DFT results

MoN [P63/mmc], Rh substituting for Mo (site 1 of 2), 1 in 16 by optB86b-vdW (remark: doubtful: it includes the strain energy of another functional's geometry) → substitution energy E_sub 2.09 eV
tetragonal BaCaLa2Ir [P4/mmm, tetragonal] by DFT-r2SCAN → average Bader volume per Ba atom 42.1 Å^3, average Bader volume per Ca atom 19.5 Å^3, average Bader volume per La atom 42.4 Å^3, average Bader volume per Ir atom 46.7 Å^3
hexagonal Nb3TeI7 [P63mc, hexagonal] by r2SCAN+rVV10 → splitting of the top two valence bands 0.00 eV
monoclinic Sn4SbSe7(201) slab [Cm, monoclinic] by RPBE → surface energy 0.05 J/m2
BaNiF6 [R-3m], +2% uniaxial strain along [1-100] by r2SCAN+rVV10 → calculated lowest direct bandgap 2.103 eV
CsBiGeCl6 [P312] by r2SCAN with spin–orbit coupling → valence-band spin splitting 4 meV, spin splitting ΔCB 43 meV, conduction-band spin-splitting coefficient α 0.29 eV Å
monoclinic CuAlTeSe [Cc, monoclinic] by DFT-r2SCAN → stiffness coefficient c44 40.2 GPa, stiffness coefficient c55 40.5 GPa, stiffness coefficient c66 19.2 GPa, stiffness coefficient c15 -0.6 GPa, stiffness coefficient c25 -0.1 GPa, stiffness coefficient c35 -1.3 GPa
monoclinic Tl3Pb2SbS6 [C2/m, monoclinic] by r2SCAN+rVV10 → mean net atomic charge of Tl from Bader analysis 0.59 e, mean net atomic charge of Pb from Bader analysis 1.05 e, mean net atomic charge of Sb from Bader analysis 1.67 e, mean net atomic charge of S from Bader analysis -0.93 e
monoclinic Ag2CdGeTe2Se2 [C2, monoclinic] by r2SCAN+rVV10 → D_calc 5.87 g/cm^3, decomposition energy ΔEd (compound minus competing phases) 33 meV/atom, cohesive energy (E_coh) 3.02 eV atom⁻¹
rhombohedral FrK2Au3Bi2 [R-3m, rhombohedral] by r2SCAN+rVV10 → calculated band gap 0.95 eV
monoclinic NbWMo3 [C2/m, monoclinic] by DFT-r2SCAN → plasma frequency ωp 6.85 eV, root-mean-square Fermi velocity 7.93 ×10⁵ m/s, interconnect figure of merit ρλ 8.98 ×10⁻¹⁶ Ω m², ωp,min 6.46 eV, max. plasma freq. 7.06 eV, figure of merit ρλ along the optimal transport axis 8.56 ×10⁻¹⁶ Ω m²
orthorhombic VCr5Ir6 [Immm, orthorhombic] by DFT-r2SCAN → d ln M/d ln V 1.55, incompressibility K 239 GPa
orthorhombic Ca5Ge2P6 [Pbam, orthorhombic] by DFT-r2SCAN (remark: may be too low, without LO-TO splitting) → phonon cutoff frequency 368 cm^-1
monoclinic C2H6ClCuN7 [P21/c, monoclinic] by r2SCAN+rVV10 → magnitude of the Cl quadrupole coupling constant 65.4 MHz, frequency of the uppermost Cl NQR line 32.8 MHz
trigonal CePdF6 [P-31c, trigonal] by DFT-HSE06 → calculated lowest direct bandgap 2.90 eV
tetragonal Mg2Rh4InSn [P4/mmm, tetragonal] by DFT-r2SCAN → EFG tensor eigenvalue Vzz for Rh -1.03 ×10²¹ V/m², rhodium electric field gradient (EFG) asymmetry parameter 0.97, EFG tensor eigenvalue Vzz for In -0.22 ×10²¹ V/m², indium electric field gradient (EFG) asymmetry parameter 0.00, magnitude of the In quadrupole coupling constant 4.15 MHz, frequency of the uppermost In NQR line 0.692 MHz
monoclinic ordered Rb0.5Na0.5PuCl4 [P2/m, monoclinic] by r2SCAN+rVV10 → nearest-neighbour Pu–Cl distance 2.66 angstrom, nearest-neighbour Na–Cl distance 2.75 angstrom, nearest-neighbour Rb–Cl distance 3.11 angstrom
ferroelectric lithium niobate [R3c, rhombohedral], W_Nb defect by r2SCAN with HSE06 band edges → full width at half maximum of the emission band at 300 K for hole capture at charge 0 0.52 eV
tetragonal CaMn2F6 [P42/mnm, tetragonal] by DFT-HSE06 → calculated lowest direct bandgap 5.47 eV
orthorhombic YRuSn [Pnma, orthorhombic] by DFT-r2SCAN → Y 4d PDOS at EF (states/eV/Y atom) 0.49, Ru 4d PDOS at EF (states/eV/Ru atom) 0.79, Sn 5s PDOS at EF (states/eV/Sn atom) 0.033, Sn 5p PDOS at EF (states/eV/Sn atom) 0.40
monoclinic ZrO2 [P21/c], vacancy of O next to a vacancy of Zr by PBE0 (remark: the host may rearrange around v_O–v_Zr(0); the host may rearrange around v_Zr(-2); v_Zr can rearrange into a lower defect) → pairing energy (> 0 is attractive) for (V_O–V_Zr)[0] formed from V_O[2+] + V_Zr[2-] 2.37 eV
tetragonal ordered Mg0.5Zn0.5BeS2 [P-42m, tetragonal], +2% biaxial strain in (001), no Poisson relaxation by DFT-HSE06 → calculated band gap 4.26 eV
Te in place of Si at the interface of MoSi2(110) on Si(001), 1.12×10¹⁴ per cm² by DFT-r2SCAN (remark: an idealized interface; this method failed its lab check) → ΦBn 0.24 eV, Schottky barrier height for holes 0.54 eV
tetragonal Cu4S3O [I-42m, tetragonal], at 2.5 gigapascals by DFT-r2SCAN → lowest zone-centre optic mode frequency (negative when imaginary) 96.07 cm^-1